r²SCAN+SOC predicts that hauerite (MnS2) in Pa-3 has a MAE/V of 0.099 MJ/m³ and a magnetic anisotropy energy (MAE) of 0.034 meV per magnetic atom.

r²SCAN+SOC predicts that p-type transport in wurtzite AlAs in P6$_3$mc has a Seebeck coefficient at 900 K and a carrier concentration of 1e+18 cm⁻³ of 650 uV/K, a Seebeck coefficient at 900 K and a carrier concentration of 1e+19 cm⁻³ of 453 uV/K, a Seebeck coefficient at 900 K and a carrier concentration of 1e+20 cm⁻³ of 264 uV/K and a Seebeck coefficient at 900 K and a carrier concentration of 1e+21 cm⁻³ of 118 uV/K.

r²SCAN+rVV10 predicts that RbLuHgS3 in Cmcm has an electron effective mass along c of 0.29 m_e, an electron effective mass along [100] of 0.35 m_e and a conduction-band effective mass along b of 0.63 m_e.

HSE06 hybrid DFT predicts that TlCaMoCl$_6$ in P-31c has a calculated smallest direct gap of 3.72 eV.

r²SCAN+rVV10 predicts that fangite (Tl$_3$AsS$_4$) has an electric field gradient V$_{zz}$ at As of 1.44 ×10²¹ V/m², an As-site field-gradient asymmetry parameter of 0.22, a magnitude of the As quadrupole coupling constant of 10.8 MHz and a position of the highest-frequency peak in the arsenic NQR spectrum of 5.45 MHz.

r2SCAN meta-GGA gives Zr$_2$SiN$_4$ in Pnma an E$_f$ of -1.37 eV atom⁻¹.

HSE06+SOC predicts that electron transport in ZrIrBi in F-43m has a Seebeck coefficient at 900 K and a carrier concentration of 1e+18 cm⁻³ of -379 uV/K, a Seebeck coefficient at 900 K and a carrier concentration of 1e+19 cm⁻³ of -225 uV/K and a Seebeck coefficient at 900 K and a carrier concentration of 1e+20 cm⁻³ of -99 uV/K.

PET-OMat-S (machine-learned potential) predicts that CePdAs$_2$ in P4/nmm has a modulus of rigidity (Hill average) of 48.91 GPa, a Hill Young's modulus E$_H$ of 125.2 GPa, an elastic tensor component C$_{11}$ of 157.5 GPa, an elastic tensor component C$_{12}$ of 65.85 GPa, an elastic tensor component C$_{13}$ of 68.01 GPa and an elastic tensor component C$_{33}$ of 136.5 GPa.

optB88-vdW predicts that W$_3$MoS$_4$Te$_4$ in Cm has an E$_f$ of -0.52 eV atom⁻¹.

r2SCAN meta-GGA predicts that Ba$_6$AuP in P-31c has a magnetisation μ$_{0M}$ of 0.003 T.

r2SCAN meta-GGA predicts that LiMgAlH$_6$ in P321 has a stiffness coefficient c$_{11}$ of 99.4 GPa, a stiffness coefficient c$_{12}$ of 23.0 GPa, a stiffness coefficient c$_{13}$ of 25.6 GPa, a stiffness coefficient c$_{33}$ of 82.3 GPa, a stiffness coefficient c$_{44}$ of 34.4 GPa and a stiffness coefficient c$_{14}$ of 2.2 GPa.

r2SCAN meta-GGA predicts that Sr$_7$CaPt$_2$O$_{12}$ in R32 has a Fröhlich polaron coupling constant for holes of 3.67, a hole-polaron binding energy E$_b$ of 185 meV, a m$_{pol}$ (holes) of 3.9 m_e and a mean longitudinal optical phonon energy of 48 meV.

MACE-MPA-0 (machine-learned potential) predicts that SrMg$_2$Hf$_2$O$_7$ in I4/mmm (remark: without LO-TO splitting) has a maximum zone-center phonon frequency (no LO-TO splitting) of 791 cm⁻¹.

HSE06 hybrid DFT predicts that a defect pair of a C vacancy and vanadium at the Si position in 4H-SiC has a pairing energy (positive means attraction) for ($\mathrm{V_{Si}}$–$\mathrm{Vac_{C}}$)$^{2+}$ from $\mathrm{V_{Si}}^{0}$ + $\mathrm{Vac_{C}}^{2+}$ of 0.65 eV, a pairing energy (positive means attraction) for ($\mathrm{V_{Si}}$–$\mathrm{Vac_{C}}$)$^{+}$ from $\mathrm{V_{Si}}^{0}$ + $\mathrm{Vac_{C}}^{+}$ of 2.00 eV, a pairing energy (positive means attraction) for ($\mathrm{V_{Si}}$–$\mathrm{Vac_{C}}$)$^{0}$ from $\mathrm{V_{Si}}^{0}$ + $\mathrm{Vac_{C}}^{0}$ of 2.28 eV, a pairing energy (positive means attraction) for ($\mathrm{V_{Si}}$–$\mathrm{Vac_{C}}$)$^{-}$ from $\mathrm{V_{Si}}^{-}$ + $\mathrm{Vac_{C}}^{0}$ of 2.57 eV and a pairing energy (positive means attraction) for ($\mathrm{V_{Si}}$–$\mathrm{Vac_{C}}$)$^{2-}$ from $\mathrm{V_{Si}}^{-}$ + $\mathrm{Vac_{C}}^{-}$ of 2.75 eV.

DFT (PBEsol) predicts that Al$_4$NP$_2$As in Pmm2 (+1% strain applied along the [001] axis) (remark: doubtful) has an average ε$_∞$ of 9.250 and a polarization-averaged long-wavelength refractive index of 3.041.

r²SCAN+rVV10 shifted to the HSE06 gap predicts that Cs$_2$LiSbBr$_6$ in Fm-3m has a lowest photon energy with direct absorption coefficient α$_{dir}$ ≥ 10 μm⁻¹ of 3.51 eV, an optical absorption coefficient for vertical transitions at a wavelength of 589 nm of 0.00 per μm and an ideal solar cell efficiency η (thickness L = 0.5 μm, direct absorption) of 1.2 %.